Calculated properties

Within r²SCAN+rVV10, the Tm (0001)/TiC (100) interface is found to have a work of separation of 3.11 J/m², a minimum interfacial distance of 2.37 Å and a work function difference (Tm minus TiC) of -1.16 eV. Within r²SCAN+rVV10, the Ti2AlN (10-10)/WP2 (010) interface is found to have a work of separation of 1.78 J/m², a minimum interfacial distance of 2.37 Å and a work function difference (Ti2AlN minus WP2) of -0.967 eV. Within r²SCAN+rVV10, La2SiO5 (−101) (X1 oxyorthosilicate structure) covered by Au (111) (remark: this method failed a lab check: a work of adhesion's change between two substrates) is found to have a work of separation of 0.72 J/m², an adhesion work (no more than twice the surface energy of the metal) of 0.72 J/m² and a Young's contact angle of 115 degrees. Within r²SCAN+rVV10, Pmmn Cu3Sn(001) on P21/c NdSe2(100) (remark: this method failed a lab check: work of separation) is found to have a work of separation of 0.65 J/m². Within r²SCAN+rVV10, the hexagonal CdSe (10-10)/HfGeO4 (112) interface is found to have a work of separation of 0.48 J/m², a minimum interfacial distance of 1.83 Å and a dipole-induced potential shift at the interface of 0.16 eV. Within r²SCAN+rVV10, P63/mmc Tb(10-11) on Pnma TiSi(001) is found to have a work of separation of 2.96 J/m², a minimum interfacial distance of 2.82 Å and a work function difference (Tb minus TiSi) of -0.743 eV. Within r²SCAN+rVV10, the orthorhombic perovskite BaTiO3 (010)/LaFeO3 (100) interface is found to have a work of separation of 2.87 J/m², a minimum interfacial distance of 1.93 Å and a dipole-induced potential shift at the interface of -0.30 eV. the In (001)/ZrSiSe (001) interface was studied in r²SCAN+rVV10, where its work of separation equals 0.519 J/m², its minimum interfacial distance equals 2.91 Å and its work function difference (In minus ZrSiSe) equals -0.971 eV. the Sr2Nb5O9 (001)/TaO2 (110) interface, fit 3 was studied in r²SCAN+rVV10, where its work of separation equals 1.28 J/m², its minimum interfacial distance equals 2.47 Å and its work function difference (Sr2Nb5O9 minus TaO2) equals -1.51 eV. Within r²SCAN+rVV10, the Ag (100)/TaN (10-10) [P-6m2] interface is found to have a work of separation of 1.77 J/m², a minimum interfacial distance of 2.28 Å and a work function difference (Ag minus TaN) of -1.19 eV. Within r²SCAN+rVV10, Fm-3m Co(100) on P21/c ZnAs2(100) (remark: this method failed a lab check: work of separation) is found to have a work of separation of 1.84 J/m². Within r²SCAN+rVV10, the ZnSe (110)/ScF3 (110) interface is found to have a work of separation of 0.783 J/m², a minimum interfacial distance of 2.04 Å and a dipole-induced potential shift at the interface of -1.71 eV. Within r²SCAN+rVV10, the TaSb2 (20-1)/InAs (110) interface (remark: this method failed a lab check: work of separation) is found to have a work of separation of 0.70 J/m². Within r²SCAN+rVV10, Pm-3m Ni3Ge(110) on Fm-3m HfO2(110) (remark: this method failed a lab check: work of separation) is found to have a work of separation of 2.85 J/m². the ZrGeO4 (001)/Ge2As2Te5 (0001) interface was studied in r²SCAN+rVV10, where its work of separation equals 0.332 J/m², its minimum interfacial distance equals 3.20 Å and its dipole-induced potential shift at the interface equals 0.167 eV. Within r²SCAN+rVV10, the Sc3InN (100)/Ti3InN (100) interface is found to have a work of separation of 2.74 J/m², a minimum interfacial distance of 1.98 Å and a work function difference (Sc3InN minus Ti3InN) of -0.22 eV. the Co2Si (101)/SrZn2P2 (0001) interface was studied in r²SCAN+rVV10 (remark: this method failed a lab check: work of separation), where its work of separation equals 2.28 J/m². Within r²SCAN+rVV10, the V5Si3 (110)/GeS (100) interface (remark: this method failed a lab check: work of separation) is found to have a work of separation of 2.35 J/m². the RuGa2 (001)/MgO2H2 (0001) interface was studied in r²SCAN+rVV10, where its work of separation equals 0.372 J/m², its minimum interfacial distance equals 2.43 Å and its dipole-induced potential shift at the interface equals 0.844 eV. the KI (100)/KHgF3 (100) interface was studied in r²SCAN+rVV10, where its work of separation equals 0.872 J/m², its minimum interfacial distance equals 2.46 Å and its dipole-induced potential shift at the interface equals 0.332 eV. Within r²SCAN+rVV10, the AlAs (110)/ZrGeTe4 (010) interface is found to have a work of separation of 0.363 J/m², a minimum interfacial distance of 2.93 Å and a dipole-induced potential shift at the interface of 0.642 eV. the LaAsTe (001)/CaS (100) interface was studied in r²SCAN+rVV10, where its work of separation equals 0.80 J/m², its minimum interfacial distance equals 2.97 Å and its dipole-induced potential shift at the interface equals 0.73 eV. the GaF3 (10-14)/SrTiO3 (110) interface was studied in r²SCAN+rVV10, where its work of separation equals 2.04 J/m², its minimum interfacial distance equals 1.79 Å and its dipole-induced potential shift at the interface equals 2.92 eV. the HfSiO4 (100)/K2PdCl6 (111) interface was studied in r²SCAN+rVV10, where its work of separation equals 0.58 J/m², its minimum interfacial distance equals 2.63 Å and its dipole-induced potential shift at the interface equals 1.20 eV. Within r²SCAN+rVV10, the RuO2 (110)/NaCl (100) interface (remark: this method failed a lab check: work of separation) is found to have a work of separation of 0.559 J/m². the Ru (10-11)/Cu (110) interface, fit 4 was studied in r²SCAN+rVV10, where its work of separation equals 3.81 J/m², its minimum interfacial distance equals 2.34 Å and its work function difference (Ru minus Cu) equals 0.457 eV. the YB4 (110)/BaAg2 (011) interface was studied in r²SCAN+rVV10, where its work of separation equals 2.13 J/m², its minimum interfacial distance equals 2.31 Å and its work function difference (YB4 minus BaAg2) equals 2.57 eV. Within r²SCAN+rVV10, the MgGeAs2 (110)/MgGeP2 (110) interface is found to have a work of separation of 1.72 J/m², a minimum distance across the interface of 2.32 Å and a dipole-induced energy shift at the interface of -0.04 eV. the tetragonal YSi2 (001)/rhombohedral MoS2 (0001) interface was studied in r²SCAN+rVV10 (remark: this method failed a lab check: work of separation), where its work of separation equals 0.35 J/m². Within r²SCAN+rVV10, BaO-terminated BaSnO3 (001) (cubic perovskite structure) covered by NiAl (110) (remark: this method failed its lab check) is found to have a work of separation of 0.86 J/m², an adhesion work (no more than twice the surface energy of the metal) of 0.86 J/m² and a Young's contact angle of 125 degrees. the CdTe (110)/SrN2O6 (110) interface was studied in r²SCAN+rVV10, where its work of separation equals 0.30 J/m², its minimum interfacial distance equals 2.38 Å and its dipole-induced potential shift at the interface equals -0.02 eV. Within r²SCAN+rVV10, the ZrGeTe4 (010)/TiO2 (112) [I4_1/amd] interface is found to have a work of separation of 0.203 J/m², a minimum interfacial distance of 3.00 Å and a dipole-induced potential shift at the interface of -0.812 eV.